{"compound": "L12 Pt3Pb", "space_group": "Pm-3m", "method": "r2SCAN", "unit cell volume (Z = 1) [Å³]": 68.60}